Within Meep, on r2SCAN, WNiB (tungsten nickel boride) [Pnma, orthorhombic] (gap: HSE06) is found to have a reticle-induced offset in best focus between two pitches of 6.3 nm and an image contrast of the mask's dense lines of 94.4 %. Within Meep, on r2SCAN with the gap of HSE06, ordered Ga0.6Al1.4Se3 [Cm, monoclinic] (gap: HSE06) is found to have a reticle-induced offset in best focus between two pitches of 8.1 nm and an image contrast of the mask's dense lines of 99.8 %.